First-principles data

Compound; Symmetry; Theory; Calculated band gap [eV]
Sr2Ti6O11N2; Cm; HSE06; 3.1
KBa4Bi3O; I4/mcm; DD-RSH-CAM with spin-orbit coupling; 1.3
BaScNi2Si2; P4mm; HSE06; 0.0
Sr4TiGeO8; Cmmm; HSE06; 4.6
Ba2CuMgFe2F14; C2/c; r²SCAN+U; 3.3
Li2HfWO6; R3; HSE06; 4.7
Cd4SiGeO8; F-43m; HSE06; 2.6
TaSb; P213; M06-SX; 0.0